Computed values

formula; space group; case; theory; remark; result; experiment
Pt12ZnSn3; P4/mmm; -; r²SCAN; -; "distance to the convex hull 0.0 meV atom⁻¹; cohesive energy 5.36 eV/atom; DOS at EF 0.47 per eV per atom; γ_band 17.6 mJ/(mol K²); mass per unit volume 18.02 g cm⁻³; formation energy per atom including spin-orbit coupling -0.359 eV/atom"; -
Sc4In5Ga2; P2/m; -; r²SCAN; -; "distance to the convex hull 23 meV atom⁻¹; cohesive energy 3.59 eV/atom; DOS at EF 0.51 per eV per atom; γ_band 13.2 mJ/(mol K²); mass per unit volume 6.31 g cm⁻³"; -
NiAuSn2; Pmmn; (100) face, d_slab = 3.8 Å; PBEsol+DMFT; -; Sommerfeld coefficient 6.164 mJ/(mol K²); -
Ba2IrSi; P-3m1; -; r²SCAN; -; "distance to the convex hull 60 meV atom⁻¹; cohesive energy 4.54 eV/atom; DOS at EF 0.43 per eV per atom; γ_band 4.00 mJ/(mol K²); mass per unit volume 6.65 g cm⁻³; formation energy per atom including spin-orbit coupling -0.566 eV/atom"; -
CaPd4Zn2Ga; R-3m; -; r²SCAN; -; "distance to the convex hull 109 meV atom⁻¹; cohesive energy 3.63 eV/atom; DOS at EF 0.44 per eV per atom; γ_band 8.24 mJ/(mol K²); mass per unit volume 8.33 g cm⁻³"; -
Pt2AuZn6; Immm; -; r²SCAN; -; "distance to the convex hull 90 meV atom⁻¹; cohesive energy 2.95 eV/atom; DOS at EF 0.28 per eV per atom; γ_band 6.03 mJ/(mol K²); mass per unit volume 10.5 g cm⁻³; formation energy per atom including spin-orbit coupling -0.313 eV/atom"; -
LaRhGeO; P4/nmm; (100) surface, 10.3 Å film; PBEsol+DMFT; -; Sommerfeld coefficient 2.484 mJ/(mol K²); -
EuMo2Ge2N; P4/mmm; -; r²SCAN; -; "distance to the convex hull 4 meV atom⁻¹; cohesive energy 4.88 eV/atom; DOS at EF 0.64 per eV per atom; γ_band 9.06 mJ/(mol K²); mass per unit volume 8.46 g cm⁻³"; -
SrCd3O4; R-3c; element: Sr; harmonic phonons in HSE06 (as a correction to r2SCAN's); -; "first phononic band gap edge ratio ω_top/ω_bottom from HSE06 (1 when there is no gap) 1.02; E_ZPE from HSE06 phonons 40.5 meV atom⁻¹; phonon entropy at 298 K calculated with the HSE06 hybrid functional 240.0 J/(mol K); HSE06 harmonic constant-volume heat capacity CV at 298 K 177.6 J/(mol K); average vibrational frequency of Sr (HSE06) 176 cm-1; HSE06 mean force constant of Sr 188 N/m"; -
YRh4Ga3; R-3m; -; r²SCAN; -; "distance to the convex hull 23 meV atom⁻¹; cohesive energy 5.09 eV/atom; DOS at EF 0.24 per eV per atom; γ_band 4.48 mJ/(mol K²); mass per unit volume 9.77 g cm⁻³"; -
UFe3B2; P6/mmm; -; r²SCAN; -; "Cv (T = 50 K) 25.8 J/(mol K); Cv (T = 100 K) 60.0 J/(mol K); Cv (T = 200 K) 100.8 J/(mol K); Cv (T = 298 K) 121.8 J/(mol K); Cv (T = 600 K) 141.0 J/(mol K); Cv (T = 1000 K) 146.4 J/(mol K)"; -
Co2B; I4/mcm; at 5 gigapascals; PBEsol+DMFT; -; Sommerfeld coefficient 31.98 mJ/(mol K²); Co2B (I4/mcm) at ambient pressure: Sommerfeld coefficient 13.401 mJ/(mol K²)
Ta3W2Rh; P4/mmm; -; r²SCAN; -; "distance to the convex hull 31 meV atom⁻¹; cohesive energy 7.78 eV/atom; DOS at EF 0.72 per eV per atom; γ_band 10.14 mJ/(mol K²); mass per unit volume 16.95 g cm⁻³; formation energy per atom including spin-orbit coupling -0.240 eV/atom"; -
Y6AuSe3S2; C2/m; -; r²SCAN; -; "distance to the convex hull 0.0 meV atom⁻¹; cohesive energy 5.41 eV/atom; DOS at EF 0.35 per eV per atom; γ_band 9.8 mJ/(mol K²); mass per unit volume 6.07 g cm⁻³; formation energy per atom including spin-orbit coupling -1.956 eV/atom"; -
La0.58Hf0.42O1.04N0.45 glass; -; -; r2SCAN+rVV10; a learned potential made the glass; "S_vib at T = 300 K 2.97 k_B per atom; energy of zero-point motion 55.8 meV atom⁻¹"; -
BaAl4; I4/mmm; -; PET-OMAD-S (machine-learned potential); -; "lowest optical-branch frequency at the BZ center (negative for an imaginary mode) 70.88 cm-1; orientation-averaged linear thermal expansion coefficient αL(300 K) 18.51 ppm/°C; Grüneisen γ(300 K) 1.653; heat capacity at constant pressure (300 K) 118.75 J/(mol K); entropy (298.15 K) 162.25 J/(mol K)"; -
CaScAlSiO6; P2_1/c; -; r²SCAN; -; "S_vib at 50 K 5 J/(mol K); S_vib at 100 K 28 J/(mol K); S_vib at 200 K 92 J/(mol K); S_vib at 298 K 152 J/(mol K); S_vib at 600 K 292 J/(mol K); S_vib at 1000 K 410 J/(mol K)"; -
Zr3Co2Sn3; Cmcm; -; r²SCAN; -; "distance to the convex hull 94 meV atom⁻¹; cohesive energy 4.94 eV/atom; DOS at EF 0.77 per eV per atom; γ_band 14.48 mJ/(mol K²); mass per unit volume 8.03 g cm⁻³; formation energy per atom including spin-orbit coupling -0.403 eV/atom"; -
Hf3Ir2Sn3; P-62m; -; r²SCAN; -; "distance to the convex hull 77 meV atom⁻¹; cohesive energy 6.01 eV/atom; DOS at EF 0.48 per eV per atom; γ_band 9.12 mJ/(mol K²); mass per unit volume 13.37 g cm⁻³; formation energy per atom including spin-orbit coupling -0.615 eV/atom"; -
Si2Te; Cmcm; -; r2SCAN+D4, harmonic, at constant volume; -; harmonic heat capacity CV at 298 K (r2SCAN) 64.2 J/(mol K); -
NbAsO3; P-1; -; PET-MAD, harmonic, at constant volume, on a structure that the potential relaxed and DFT didn't; -; constant-volume heat capacity CV at 298 K (MLIP, harmonic approximation) 99.0 J/(mol K); -
Rb4Cu3Br10; I4/mmm; -; r2SCAN+U+rVV10; -; "distance to the convex hull 18 meV atom⁻¹; DOS at EF 0.31 per eV per atom; γ_band 12.2 mJ/(mol K²); mass per unit volume 4.58 g cm⁻³"; -
Na2LiTaNb2O6; R3m; -; r2SCAN, harmonic, at constant volume; -; harmonic heat capacity CV at 298 K (r2SCAN) 228 J/(mol K); -
HfFe4Pd; F-43m; sheared by +6.75% between the [110] and [001] axes; PBEsol+DMFT; -; Sommerfeld coefficient 163.20 mJ/(mol K²); -
CH3NH3InI3; Pm; -; r2SCAN+rVV10; -; "distance to the convex hull 48 meV atom⁻¹; cohesive energy 3.20 eV/atom; DOS at EF 0.09 per eV per atom; γ_band 2.4 mJ/(mol K²); mass per unit volume 3.87 g cm⁻³; formation energy per atom including spin-orbit coupling -0.400 eV/atom"; -
Eu2UO5; C2/c; -; r²SCAN; -; "distance to the convex hull 1 meV atom⁻¹; cohesive energy 6.51 eV/atom; DOS at EF 1.07 per eV per atom; γ_band 20.16 mJ/(mol K²); mass per unit volume 8.31 g cm⁻³; formation energy per atom including spin-orbit coupling -3.539 eV/atom"; -
MgCu2Cd; Fm-3m; -; r²SCAN; -; "lowest optical-branch frequency at the BZ center (negative for an imaginary mode) 116.2 cm-1; orientation-averaged linear thermal expansion coefficient αL(300 K) 20.13 ppm/°C; Grüneisen γ(300 K) 2.145; heat capacity at constant pressure (300 K) 99.36 J/(mol K); entropy (298.15 K) 151.08 J/(mol K)"; -
HfTi2AgN; P4/mmm; -; r²SCAN; -; "distance to the convex hull 77 meV atom⁻¹; cohesive energy 5.52 eV/atom; DOS at EF 0.42 per eV per atom; γ_band 4.90 mJ/(mol K²); mass per unit volume 8.69 g cm⁻³; formation energy per atom including spin-orbit coupling -0.844 eV/atom"; -
TbPdAs; Pnma; -; r²SCAN; -; "distance to the convex hull 0.0 meV atom⁻¹; DOS at EF 0.016 per eV per atom; γ_band 0.12 mJ/(mol K²); mass per unit volume 9.76 g cm⁻³"; -
Ni3PdIn4; Im-3m; -; PBEsol+DMFT; -; Sommerfeld coefficient 9.520 mJ/(mol K²); -
NaInPb; P4/nmm; -; r²SCAN; -; "distance to the convex hull 19 meV atom⁻¹; cohesive energy 2.31 eV/atom; DOS at EF 0.21 per eV per atom; γ_band 1.47 mJ/(mol K²); mass per unit volume 6.34 g cm⁻³; formation energy per atom including spin-orbit coupling -0.236 eV/atom"; -
ScRhPt2; P4/mmm; -; PBEsol+DMFT; -; Sommerfeld coefficient 8.084 mJ/(mol K²); -